Simulation summary

[HSE06] Al4NPAs2 (space group P-42m): mean atomic volume = 18 Å^3/atom
[r2SCAN] HfV2O7 (space group Pa-3): size of the V NMR quadrupolar coupling C_Q = 3.13 MHz, max. NQR freq. (V) = 0.671 MHz